We ran r2SCAN with spin–orbit coupling on triclinic C<sub>22</sub>H<sub>28</sub>I<sub>2</sub>N<sub>4</sub>Ni (P-1, no. 2) and found that its VB spin splitting is 0.00 meV, its coefficient α of the SOC-induced valence-band spin splitting is 0.00 eV Å, its spin splitting of the conduction band is 0.00 meV and its k-linear conduction-band spin-splitting coefficient is 0.00 eV Å.

We ran r2SCAN on orthorhombic HfTiZn<sub>2</sub>In (Amm2, no. 38) and found that its magnetization M is 0.00 μB/atom.